First-principles data

Li$_{4}$V$_{3}$OF$_{11}$ (space group P1, No. 1) by derived from the RPA on the spins' coupling (on r2SCAN+U's orbitals) (remark: too small to rank the orders) => lead of the best antiparallel order over parallel spins by the RPA 1.7 meV per magnetic atom